When Mg3RhAu2In3 (space group P-62m) is calculated with r2SCAN, the energy width ΔE of the hyperbolic window is 0.00 eV and the mean imaginary part of the interband dielectric function from 800 to 2500 nm is 45.